| Formula | Symmetry | System | Method | Result |
|---|---|---|---|---|
| ordered Cs0.5Rb0.5CdP | P4mm, tetragonal | under biaxial strain of +1.6% in the (001) plane, other dimensions fixed | DFT (PBEsol) | strain energy per atom 3.255 meV per atom; mean biaxial stress (tension positive) 1.131 GPa |
| S | P3_221, trigonal | uniaxially strained by +0.75% along [0001] | r2SCAN+D3(BJ) | strain energy per atom 0.571 meV per atom; uniaxial stress (+ tensile, − compressive) 1.054 GPa |